AuSn8Sb in C222 by SevenNet-l3i5 (machine-learned potential) → unit cell volume (20 atoms) 563.0 Å³
CsAcMo2O8 in I4/m by r²SCAN → cell volume V 440.4 Å³, number of atoms in the cell 24, volume per atom 18.35 Å³